Simulation summary

crystal & symmetry & system & method & remark & result \\
\hline
Mg5Ti & Pmma & - & r²SCAN & - & plasma energy 3.09 eV; root-mean-square Fermi velocity 4.63 ×10⁵ m/s; ρ·λ 26.2 ×10⁻¹⁶ Ω m²; lowest plasma frequency ω$_p$ 2.30 eV; max. plasma freq. 3.47 eV; ρλ along the most favorable axis 21.3 ×10⁻¹⁶ Ω m² \\
Ag$_6$Cu & I4/mmm, tetragonal & - & SOGGA11 & - & near-Fermi-level density of states (DOS, window half-width ≈ 0.4 eV) 0.290 states/eV per atom \\
Ca12Al14O33 & I-4 & - & r²SCAN & - & NLO coefficient d$_{powder}$ 0.11 pm/V; largest nonlinear optical coefficient d with fundamental and second harmonic polarised in the same direction 0.15 pm/V; nonlinear optical Miller delta δ$_M$ 0.023 pm/V \\
KAgHfTe$_2$Se & P2$_1$/m, monoclinic & vacant Se site, in the growth environment that most promotes this defect & r2SCAN+rVV10 with HSE06 band edges & - & formation energy (charge +2, Fermi level at VBM) 1.74 eV \\
AlTiV$_2$O$_6$ & R3, rhombohedral & - & r2SCAN+U & - & average Bader volume per Al atom 3.3 Å3; average Bader volume per Ti atom 7.1 Å3; average Bader volume per V atom 8.4 Å3; average Bader volume per O atom 11.9 Å3 \\
VBO$_4$ & Pnma, orthorhombic & - & r2SCAN+rVV10 & - & magnetic moment per atom 0.0 μ_B/atom \\
amorphous In$_{15}$Se$_{66}$S$_{19}$ & - & - & r2SCAN+rVV10 & a learned potential made the glass; this method failed its lab check; its conductivities tend to be low & thermal conductivity (Allen-Feldman, 300 K) 0.146 W/(m·K); heat diffusivity at 300 K 0.107 mm²/s \\
Ag2MgSnS4 & I-4 & electrons & HSE06+SOC & - & S at carrier concentration 1e+18 cm⁻³ and T = 600 K -394 μV K⁻¹; S at carrier concentration 1e+19 cm⁻³ and T = 600 K -205 μV K⁻¹; S at carrier concentration 1e+20 cm⁻³ and T = 600 K -69 μV K⁻¹ \\